Computed values

compound  symmetry  functional  result
tetragonal Ba2Pt2Pd2P3  I-4m2, No. 119  HSE12s  unit cell volume 362.1 Å³; number of atoms in the cell 18
GaAlO3  R-3  PET-OMat-S+D3(BJ) (machine-learned potential)  unit cell volume (hexagonal axes) 277.3 Å³; number of atoms in the cell 30
tetragonal SmAs2O4Br  P4/mmm, No. 123  MACE-MPA-0 (machine-learned potential)  unit cell volume (8 atoms) 122.2 Å³; volume per atom 15.28 Å³
Rb3CePu3S8  R-3m  r²SCAN+rVV10  unit cell volume (hexagonal axes, 45 atoms) 1347 Å³
orthorhombic ordered In0.5Al0.5S  Pnma, No. 62  PET-OMat-S (machine-learned potential)  unit cell volume 404.2 Å³; number of atoms in the cell 16
trigonal SiAl2  P-3m1, No. 164  PET-OMAD-S (machine-learned potential)  unit cell volume 92.42 Å³; number of formula units Z 2
monoclinic Ba2Sb2O5  P2_1/c, No. 14  DFT (LDA)  unit cell volume (18 atoms) 300.6 Å³; volume per atom 16.70 Å³
monoclinic ZnHg3Se2STe  Pm, No. 6  DFT (r2SCAN)  unit cell volume 225.6 Å³; number of atoms in the cell 8
trigonal ordered Cd0.5Zn0.5Se  P3m1, No. 156  PET-OMat-S (machine-learned potential)  unit cell volume (4 atoms) 106.8 Å³; volume per atom 26.71 Å³
tetragonal Tb2CoGa8  P4/mmm, No. 123  DFT (PBE)  unit cell volume 201.5 Å³; number of atoms in the cell 11
rhombohedral In6GaP7  R3, No. 146  hybrid DFT (HSE06)  unit cell volume (hexagonal axes) 1041 Å³; number of formula units Z 3; volume per atom 24.79 Å³
Zn2SeTe  R3m  PET-MAD-S 1.6+D3(BJ) (machine-learned potential)  unit cell volume (hexagonal axes) 301.4 Å³; number of formula units Z 3
trigonal CaPdPt2Si2  P-3m1, No. 164  DFT (r2SCAN)  unit cell volume 104.5 Å³; number of formula units Z 1
monoclinic YFeSi2  C2/m, No. 12  PET-OMat-S (machine-learned potential)  unit cell volume 130.9 Å³; number of atoms in the cell 8
tetragonal Sr3Zn2O4Cl2  I4/mmm, No. 139  DFT (r2SCAN)  unit cell volume (22 atoms) 363.2 Å³; volume per atom 16.51 Å³
Tl4CoBr6  Cc  r²SCAN+U+rVV10  unit cell volume (44 atoms) 1482 Å³; volume per atom 33.68 Å³